Computed values

Task: estimate the r2SCAN+D3(BJ) result for a 2D slab of monoclinic TaMoSe₄ (Pm) (3-layer).
Answer: cleaving energy 0.51 J m-2

Task: estimate the rVV10 result for a 2D slab of rhombohedral TiSnPtS₆ (R3) (1-layer-thick film).
Answer: cleaving energy 0.38 J m-2

Q: What does rVV10 give for a 2D slab of monoclinic Mo₃S₅Te (Cm) (2-layer)?
A: The cleaving energy is 0.49 J m-2.

Task: estimate the rVV10 result for a 2D slab of triclinic WReS₄ (P-1) (2-layer).
Answer: cleaving energy 0.45 J m-2